First-principles data

Compound, Space group, Functional, Result
magnesium silicide (Mg2Si), "Fm-3m, No. 225", vdW-DF2, volume of the unit cell (12 atoms) 267.4 Å³
Cd1 Cs1 In6, "R-3m, No. 166", r2SCAN, volume of the unit cell (hexagonal axes) 1587 Å³; number of atoms in the cell 48
Lu2Sc3Ga2N7, I4mm, MACE-MPA-0 (machine-learned potential), volume of the unit cell 327.9 Å³; number of atoms in the cell 28
beta-gallium oxide, -, r2SCAN, volume of the unit cell 210.0 Å³; number of atoms in the cell 20; volume per atom 10.50 Å³
Bi2 S2 Se1, "Immm, No. 71", MS-B86bl, volume of the unit cell 305.7 Å³; number of atoms in the cell 10
Hf2 Se5 Te1 Zr1, "Cm, No. 8", PBE+D3(BJ), volume of the unit cell (Z = 2) 452.6 Å³
arsenic trisulfide (As2S3), "P21/m, No. 11", r2SCAN+D3(BJ), volume of the unit cell (10 atoms) 220.4 Å³
BeZn3SeTe2S, Pmm2, PBEsol, volume of the unit cell 181.8 Å³; number of formula units Z 1
YMnOTe2, C2/m, PET-OMat-S (machine-learned potential), volume of the unit cell 447.3 Å³; number of formula units Z 4
rutile cobalt(II) fluoride, -, B3LYP, volume of the unit cell (6 atoms) 72.24 Å³
P1 Rb1 Zn1, "P-6m2, No. 187", BEEF-vdW, volume of the unit cell (Z = 1) 82.67 Å³
Ca3 In3 Pd1 Sn2, "P-62m, No. 189", r2SCAN, volume of the unit cell (Z = 1) 228.0 Å³; volume per atom 25.33 Å³
Mn1 Nd1 Si3, "P63/mmc, No. 194", PBE, volume of the unit cell (Z = 2) 167.1 Å³
Ag2 Bi1 O3, "Pnna, No. 52", r2SCAN, volume of the unit cell (24 atoms) 366.2 Å³
rutile niobium dioxide, -, PBEsol, volume of the unit cell (Z = 2) 69.95 Å³; volume per atom 11.66 Å³
Bi1 S3 Sb1, "R3m, No. 160", r2SCAN, "volume of the unit cell (hexagonal axes, 15 atoms) 367.3 Å³"
stannite Cu2HgSnSe4, I-42m, PBE, volume of the unit cell 410.1 Å³; number of formula units Z 2
mercury indium selenide (HgIn2Se4), "Aem2, No. 39", MACE-MPA-0 (machine-learned potential), volume of the unit cell 860.1 Å³; number of formula units Z 4
Nb2 Ni7, "C2/m, No. 12", MACE-MPA-0 (machine-learned potential), volume of the unit cell 222.4 Å³; number of formula units Z 2
F6 H6 Li2 O1, "P21/c, No. 14", r2SCAN+rVV10, volume of the unit cell (60 atoms) 459.6 Å³; volume per atom 7.660 Å³
Ag2CaSnCl6, R3, vdW-DF3-opt2, volume of the unit cell (hexagonal axes) 780.1 Å³; number of atoms in the cell 30
Ba5 S1 Se1 Te3, "Cm, No. 8", r2SCAN+D3(BJ)-ATM, volume of the unit cell (20 atoms) 792.6 Å³
Sr4CuNiO6, Cmcm, PBE+U, volume of the unit cell 725.3 Å³; number of atoms in the cell 48
Ni5 Si3 Y1, "Pnma, No. 62", r2SCAN, volume of the unit cell 460.4 Å³; number of formula units Z 4